DFT results

Y2RhSi (Amm2)
functional: r2SCAN, harmonic
upper-to-lower edge frequency ratio of the lowest phonon band gap (r2SCAN, 1 if no gap): 1.3
zero-point vibrational energy (ZPVE) from the r2SCAN meta-GGA: 28.9 meV/atom
vibrational entropy S_vib at 298 K (r2SCAN): 142.8 J/(mol K)